Compound & Space group & Theory & Result \\
\hline
lutetium orthoniobate & Cmm2, orthorhombic & r2SCAN+rVV10 & cell volume V (12 atoms) 155.2 Å³ \\
Be3 Hg2 S5 & R3m, rhombohedral & HSEsol & cell volume V (hexagonal axes) 539.0 Å³; number of formula units Z 3; volume per atom 17.97 Å³ \\